First-principles data

formula & space group & method & remark & result \\
\hline
V7W & R-3m & r2SCAN & - & volume of the unit cell (hexagonal axes, 48 atoms) 657.1 Å³ \\
AlRuVO$_{5}$ & P2$_{1}$/c & r2SCAN+U & - & volume of the unit cell 305.0 Å³; number of atoms in the cell 32 \\
TiWAl$_{2}$Co$_{2}$ & Imm2 & EAM (force field) & doubtful: it relaxed to a cell whose proportions differ from the given one's by over 8% & volume of the unit cell (Z = 2) 176.1 Å³; volume per atom 14.68 Å³ \\
AgInI$_{2}$ & I4/mcm & r2SCAN+rVV10 & - & volume of the unit cell (Z = 4) 519.8 Å³ \\
BaAg$_{2}$SiTe$_{4}$ & I$\bar{4}$2m & HSE06 & - & volume of the unit cell (Z = 2) 519.0 Å³; volume per atom 32.44 Å³ \\
ordered Sn$_{0.5}$Ge$_{0.5}$S & Pmn2$_{1}$ & r2SCAN+rVV10 & - & volume of the unit cell 181.0 Å³; number of atoms in the cell 8 \\
In2Ga4Se3S3 & Cm & PBE+D3(BJ) & - & volume of the unit cell (Z = 2) 589.6 Å³ \\
Li$_{2}$NiP$_{2}$O$_{7}$ & P2$_{1}$ & r2SCAN+U & - & volume of the unit cell 267.8 Å³; number of atoms in the cell 24; volume per atom 11.16 Å³ \\
Au$_{2}$InSb & P$\bar{1}$ & r2SCAN & - & volume of the unit cell (16 atoms) 354.3 Å³ \\
MgAuInS$_{2}$ & P4mm & r2SCAN+rVV10 & - & volume of the unit cell (5 atoms) 111.0 Å³ \\
Rb$_{2}$S$_{2}$ (dirubidium disulfide) & P$\bar{6}$2m & r2SCAN+rVV10 & - & volume of the unit cell 406.2 Å³; number of formula units Z 3 \\
V3SiB4 & R-3m & r2SCAN & - & volume of the unit cell (hexagonal axes, 24 atoms) 226.1 Å³ \\
PoSbBr & P3m1 & r2SCAN+D3(BJ) & - & volume of the unit cell 101.3 Å³; number of atoms in the cell 3 \\
Sc$_{2}$IrCo & I4$_{1}$/amd & PET-OMat-S (machine-learned potential) & - & volume of the unit cell 516.0 Å³; number of formula units Z 8; volume per atom 16.12 Å³ \\
Pr$_{2}$Ir$_{3}$Ge$_{5}$ & Ibam & r2SCAN & - & volume of the unit cell (Z = 4) 746.8 Å³ \\
CO2 & I-42d & HSE06 & - & volume of the unit cell (Z = 4) 90.60 Å³ \\
CaIn$_{2}$Te$_{4}$ & I$\bar{4}$ & WC & - & volume of the unit cell (Z = 2) 483.6 Å³ \\
Ca$_{3}$CuAg$_{2}$ & Pnma & r2SCAN+rVV10 & - & volume of the unit cell (24 atoms) 615.1 Å³ \\
Ag$_{2}$CrO$_{2}$ & P$\bar{3}$m1 & r2SCAN+rVV10 & - & volume of the unit cell (Z = 1) 64.24 Å³ \\
HfReS$_{2}$Te$_{2}$ & Imm2 & PBE & - & volume of the unit cell (24 atoms) 601.5 Å³ \\
WTiSi$_{2}$ & Pmc2$_{1}$ & MACE-MPA-0 (machine-learned potential) & doubtful: it relaxed to a cell whose proportions differ from the given one's by over 8% & volume of the unit cell (Z = 2) 113.1 Å³ \\
Hf3MnIr2 & P4/mmm & PET-OMat-S (machine-learned potential) & - & volume of the unit cell (Z = 1) 101.8 Å³ \\
Rb$_{3}$Tl$_{2}$InI$_{6}$ & C2/m & r2SCAN+rVV10 & - & volume of the unit cell (24 atoms) 1086 Å³ \\
ordered Zr$_{0.5}$Ti$_{0.5}$N & C2/m & r2SCAN+D3(BJ) & - & volume of the unit cell 86.39 Å³; number of atoms in the cell 8 \\
KGeI3 & Cc & r2SCAN+rVV10 & - & volume of the unit cell 746.0 Å³; number of atoms in the cell 20 \\
Cd15SnGe16N32 & P1 & r2SCANh & - & volume of the unit cell 838.4 Å³; number of formula units Z 1 \\
AlBAs2 & P-3m1 & vdW-DF & - & volume of the unit cell 164.1 Å³; number of formula units Z 2 \\
BeGaAsTe & R3m & r2SCAN & - & volume of the unit cell (hexagonal axes) 272.8 Å³; number of formula units Z 3; volume per atom 22.73 Å³ \\
AlGa3PAs2Sb & P1 & HSE06 & - & volume of the unit cell 189.2 Å³; number of atoms in the cell 8 \\
InTe (indium(II) telluride) & P6$_{3}$/mmc & PBE+D3(BJ) & - & volume of the unit cell (8 atoms) 280.1 Å³ \\
Ti$_{3}$Ga & Cmcm & PET-OMat-S (machine-learned potential) & - & volume of the unit cell (Z = 4) 262.0 Å³; volume per atom 16.37 Å³ \\
La$_{2}$RhSi$_{3}$ & Fmmm & r2SCAN & - & volume of the unit cell (48 atoms) 1044 Å³ \\